With r2SCAN with HSE06 band edges, we obtain for a substitutional calcium impurity at the yttrium site in YMgInS4 (yttrium magnesium indium sulfide) in Imma, orthorhombic (remark: further charges may be stable) an emission width at 300 K (electron capture at charge 0) of 0.43 eV.
Calculations on a substitutional chromium impurity at the dysprosium site in cubic dysprosium oxide (8a position with (x, y, z) = (0, 0, 0)) with r2SCAN with HSE06 band edges yield an emission width at 300 K (electron capture at charge +1) of 0.64 eV.
With r2SCAN with HSE06 band edges, we obtain for a substitutional nitrogen impurity at the oxygen site in cubic scandium oxide in Ia-3, cubic (remark: further charges may be stable) an emission width at 300 K (electron capture at charge 0) of 0.68 eV.
Calculations on a substitutional nitrogen impurity at the oxygen site in orthorhombic strontium hafnate in Pnma, orthorhombic (8d site (0.22, 0.54, 0.72)) with HSE06 (remark: further charges may be stable) yield an emission width at 300 K (electron capture at charge 0) of 0.67 eV.
Calculations on a substitutional niobium impurity at the titanium site in TiSnO3 (titanium tin oxide) in P2_1/m, monoclinic with r2SCAN+rVV10 with HSE06 band edges yield an emission width at 300 K (hole capture at charge 0) of 0.60 eV.
Calculations on interstitial H in Lu6WO12 in R-3 with r2SCAN with HSE06 band edges yield an emission width at 300 K (hole capture at charge 0) of 0.64 eV.
Calculations on a vacancy on the antimony sublattice in Ba2MgBiSb (barium magnesium bismuth antimonide) in Cmc2_1, orthorhombic with r2SCAN+rVV10 with HSE06 band edges (remark: further charges may be stable) yield an emission width at 300 K (electron capture at charge +2) of 0.25 eV.
With r2SCAN with HSE06 band edges, we obtain for H vacancy in CaH2P2O7 in C2/c (remark: further charges may be stable) an emission width at 300 K (electron capture at charge 0) of 0.92 eV.
Calculations on titanium on the sodium site in CsNaTiO3 (cesium sodium titanium oxide) in Cmcm, orthorhombic with r2SCAN with HSE06 band edges yield an emission width at 300 K (hole capture at charge +2) of 0.74 eV.
Calculations on a substitutional tellurium impurity at the antimony site in SbAsSe3 in Pnma, orthorhombic with r2SCAN+rVV10 with HSE06 band edges yield an emission width at 300 K (hole capture at charge -1) of 0.24 eV.
Calculations on a vacancy on the carbon sublattice in C20H14O2 in P-1, triclinic (2i site at (0.25, 0.27, 0.47)) with r2SCAN+rVV10 with HSE06 band edges yield an emission width at 300 K (electron capture at charge +1) of 0.31 eV.
With r2SCAN with HSE06 band edges, we obtain for lanthanum on the indium site in LaInS3 (lanthanum indium sulfide) in Pnma, orthorhombic an emission width at 300 K (electron capture at charge +1) of 0.48 eV.